BaYCu2Pb2 (space group P-3m1) was studied in PET-OMat-S (machine-learned potential), where its lowest zone-centre optic mode frequency (negative when imaginary) equals 59.94 cm^-1.

Within DFT (PBE), K2SiO3 (space group P21/c) (remark: it relaxed far from the starting structure) is found to have a formation energy per atom of -2.32 eV/atom. When K2SiO3 (phase not stated) is measured, the formation enthalpy is -1545.1 kJ/mol (298 K).